Calculated properties

Within PET-MAD-S 1.6 (machine-learned potential), cubic La7In [#225] is found to have a volume of the conventional unit cell (32 atoms) of 1088 Å³ and a volume per atom of 34.01 Å³.